First-principles data

brannerite Ti$_2$UO$_6$ / r2SCAN+U (remark: the magnetic order is undecided) / net moment per formula unit 2.00 μB
Sn$_2$NbTi (space group Pmm2) / r2SCAN / total magnetic moment 0.00 μB/formula unit
AlReSi (space group I4mm) / HSE06 / net moment 0.00 μB/formula unit
UPb$_3$Li$_2$Se$_6$ (space group C2/m) / r2SCAN+rVV10 / total spin moment per formula unit 0.00 μB
CaNaBN$_2$ (space group Pnma) / r2SCAN / total magnetic moment 0.00 μB per formula unit
NiMgP$_2$O$_7$ (space group P2$_1$) / r2SCAN+U / net moment per formula unit 0.00 μB
CrCs$_3$O$_8$ (space group I$\bar{4}$2m) / RS-DDH (remark: another spin order may be lower) / total magnetic moment 1.00 μB/formula unit
CoCuF$_6$ (space group C2/m) / r2SCAN+U+rVV10 / total spin moment 0.00 μB/formula unit
Ga$_2$Cr$_5$C$_3$ (space group R$\bar{3}$m) / PBEsol (remark: another spin order may be lower) / total magnetic moment 0.89 μB/formula unit
LiNiCrF6 (space group P42nm) / r2SCAN+U / net magnetic moment 1.00 μB per formula unit
Pt$_4$Pd$_5$Mg$_2$ (space group P$\bar{1}$) / revTPSS / net magnetic moment 0.00 μB/formula unit
Eu2OsIr3Si4 (space group P-4m2) / PBE / total spin moment 0.00 μB/formula unit
PbRuO3 (space group Pm-3m) / WC (remark: doubtful; another spin order may be lower) / magnetic moment 1.52 μB per formula unit
Heusler MnCo$_2$Sb / r2SCAN / magnetic moment per formula unit 6.0 μB
ZnNa$_2$I$_4$ (space group Pnma) / r2SCAN+rVV10 / total magnetic moment 0.00 μB/formula unit
Cd$_2$Sr$_2$SbAsF$_2$ (space group Pmma) / r2SCAN / total spin moment per formula unit 0.00 μB